Calculated properties

r2SCAN meta-GGA run on KNaO2Tl2 (space group Cm, No. 8) finished: conventional cell volume = 264.4 Å³, number of formula units Z = 2, volume per atom = 22.03 Å³
MACE-MPA-0 (machine-learned potential) run on cotunnite-type magnesium dihydride finished: conventional cell volume = 99.32 Å³, number of atoms in the cell = 12